First-principles data

- In2Ga2GeO8 (space group No. 12), (001) in-plane biaxial strain of -2%: r²SCAN lattice constant a 12.70 Å, b lattice parameter 3.090 Å, unit-cell edge length c 9.842 Å, ρ_calc 5.955 g/cc, average nearest-neighbour interatomic distance 1.874 Å, minimum first-shell distance around Ga 1.834 Å
- CsNaFeO3 (space group No. 63): r2SCAN+U shifted to the HSE06 gap static refractive index n(0) 2.14, high-frequency dielectric constant 4.58, n(589 nm) 2.46, long-wavelength birefringence 0.441, optical birefringence at 589 nm 1.030, E_onset (direct absorption, α = 1/μm) 1.58 eV
- InV6Se8 (space group No. 2): r²SCAN max. atomic-sphere spin moment m_s 2.01 Bohr magnetons
- Cs4OsO6 (space group No. 167): r2SCAN shifted to the HSE06 gap static refractive index n(0) 2.06, high-frequency dielectric constant 4.25, n(589 nm) 2.23, long-wavelength birefringence 0.042, optical birefringence at 589 nm 0.075, Abbe value 6.6
- WB2 (space group No. 166): vdW-DF3-opt1 electronic density of states near the Fermi level (within about 0.4 eV) 0.169 states/eV per atom
- C9H9F3N4O4 (space group No. 2): r2SCAN+rVV10 distance to the convex hull 207 meV per atom, cohesive energy 4.87 eV atom⁻¹, ρ_calc 1.83 g/cc
- NbMn3Rh4 (space group No. 123): r2SCAN + spin-orbit coupling m_L(Nb) with spins along the c direction 0.000 Bohr magnetons, orbital moment μ_L of Nb for spins parallel to the a axis -0.003 Bohr magnetons
- YB12/Cd2SeTe(001) interface: r²SCAN interface energy 1.60 J/m²
- Hf2Nb3MoC4 (space group P3m1), on the lattice of Ti2Nb3MoC4: r²SCAN calculated band gap 0.00 eV
- MgMoF5 (space group C2/c): r2SCAN+U asymptotic Curie temperature -9.5 K
- CaCdAsH (space group P63mc): r²SCAN static ε_r 15.7
- Ni0.25Zn0.75TiO3 (space group No. 148), randomly substituted solid solution: HSE06 calculated band gap 4.41 eV